CuAu-ordered CuAlS2 (001) surface | DFT (r2SCAN) | surface ionization energy 4.89 eV